First-principles data

inverse Heusler Fe₂CoGe by PBEsol -> conventional cell volume 178.7 Å³, number of atoms in the cell 16
zinc(II) bromide (ZnBr₂) (I4₁/acd, tetragonal) by r2SCAN -> unit cell volume (Z = 32) 3003 Å³, volume per atom 31.28 Å³
La₄N₂S₃ (C2/c, monoclinic) by r2SCAN -> unit cell volume 855.7 Å³, number of atoms in the cell 36
MgZnSiO₄ (Cmc2₁, orthorhombic) by r2SCAN -> conventional cell volume 247.0 Å³, number of formula units Z 4, volume per atom 8.821 Å³
V₄SiC₂P (P6̄m2, hexagonal) by PET-OMAD-S (machine-learned potential) -> conventional cell volume 87.36 Å³, number of formula units Z 1, volume per atom 10.92 Å³
LiAlGe2P4 (I-4) by r2SCAN+rVV10 -> conventional cell volume 320.2 Å³, number of formula units Z 2
Nb₃Rh (Pm3̄n, cubic) by PBEsol -> volume of the unit cell (Z = 2) 132.9 Å³
Mo₂Ru₂CN (Pm, monoclinic) by HSE06 -> unit-cell volume 67.47 Å³, number of formula units Z 1
Ba₂MoS₄ (I4/mmm, tetragonal) by r2SCAN -> cell volume V (Z = 2) 351.6 Å³, volume per atom 25.11 Å³
layered Li2MnO3 (C2/m) by r2SCAN+rVV10 -> unit cell volume (Z = 4) 194.2 Å³
ScZr₂TaC₄ (P2/m, monoclinic) by r2SCAN -> cell volume (8 atoms) 98.72 Å³
In4GaSb5 (R3m) by PBEsol -> cell volume V (hexagonal axes, 30 atoms) 1003 Å³